Task: estimate the DFT (r2SCAN) result for InGaO2 in R-3m.
Answer: volume of the conventional unit cell (hexagonal axes) 151.6 Å³ and number of atoms in the cell 12

Task: estimate the hybrid DFT (HSE06) result for CdMg₂S₄Zn in P3m1.
Answer: volume of the conventional unit cell 181.2 Å³, number of atoms in the cell 8 and volume per atom 22.65 Å³

Q: What does WC give for Ga₅InN₆ in Cm?
A: The volume of the conventional unit cell (Z = 2) is 292.9 Å³.

Q: What does DFT (r2SCAN) give for HfN₆Sr₇ in Pbcn?
A: The volume of the conventional unit cell (56 atoms) is 1126 Å³.

Q: What does hybrid DFT (HSE06) give for BeMgZn2Te4 in P-42m?
A: The volume of the conventional unit cell (8 atoms) is 226.5 Å³.

Task: estimate the DFT (PBEsol) result for PbSeTeZn in Cc.
Answer: volume of the conventional unit cell 454.0 Å³ and number of formula units Z 4

Task: estimate the r²SCAN+rVV10 result for As₂HgO₆ in P3̄1m.
Answer: volume of the conventional unit cell 102.5 Å³ and number of formula units Z 1

Q: What does DFT (r2SCAN) give for alpha-O₇P₂Zn₂?
A: The volume of the conventional unit cell is 1461 Å³ and the number of formula units Z is 12.

Task: estimate the DFT (PBE) result for Pd.
Answer: volume of the conventional unit cell (4 atoms) 61.29 Å³ and volume per atom 15.32 Å³

Q: What does DFT (r2SCAN) give for Cd₂HgNa₄Zn in P4̄m2?
A: The volume of the conventional unit cell is 181.8 Å³ and the number of formula units Z is 1.

Task: estimate the DFT (r2SCAN) result for Bi₂O₁₂Sr₂Ti₃Zn in C2.
Answer: volume of the conventional unit cell (40 atoms) 499.2 Å³

Task: estimate the PET-OMat-S (machine-learned potential) result for Hf₂Si in I4/mcm.
Answer: volume of the conventional unit cell 224.5 Å³ and number of formula units Z 4

Task: estimate the AM05 result for B₂Nb₃ in P4/mbm.
Answer: volume of the conventional unit cell 125.2 Å³ and number of atoms in the cell 10

Q: What does DFT (r2SCAN) give for Br₂O₃Sr₂Te in P1?
A: The volume of the conventional unit cell (8 atoms) is 202.2 Å³.

Q: What does DFT (r2SCAN) give for C₂Ga₂MnMo₃ in P3m1?
A: The volume of the conventional unit cell is 102.4 Å³ and the number of formula units Z is 1.

Q: What does PET-OMAD-S (machine-learned potential) give for Hf4SiC in Imma?
A: The volume of the conventional unit cell is 448.3 Å³ and the number of formula units Z is 4.

Task: estimate the DFT (r2SCAN) result for LaMn₂Si₂ in I4/mmm.
Answer: volume of the conventional unit cell 184.9 Å³, number of atoms in the cell 10 and volume per atom 18.49 Å³

Task: estimate the DFT (PBEsol) result for orthorhombic PtSi in Pnma.
Answer: volume of the conventional unit cell 119.1 Å³ and number of formula units Z 4

Q: What does DFT (r2SCAN) give for CO₃Rb₂ in P6₃/mcm?
A: The volume of the conventional unit cell (Z = 2) is 206.5 Å³ and the volume per atom is 17.21 Å³.

Task: estimate the DFT (PBEsol) result for Hf₅RhRu₄ in P4/mmm.
Answer: volume of the conventional unit cell (10 atoms) 164.8 Å³ and volume per atom 16.48 Å³

Q: What does DFT (r2SCAN) give for TiTa2W in Fm-3m?
A: The volume of the conventional unit cell is 273.8 Å³, the number of atoms in the cell is 16 and the volume per atom is 17.11 Å³.

Task: estimate the PET-MAD-S 1.6 (machine-learned potential) result for Al₇AsP₄Sb₂ in P1.
Answer: volume of the conventional unit cell (Z = 1) 324.1 Å³

Task: estimate the rVV10 result for InSbSeTe₂ in C2/m.
Answer: volume of the conventional unit cell 631.3 Å³, number of formula units Z 4 and volume per atom 31.57 Å³

Q: What does DFT (r2SCAN) give for Y3Mg3AgAu2 in P-62m?
A: The volume of the conventional unit cell (Z = 1) is 205.7 Å³.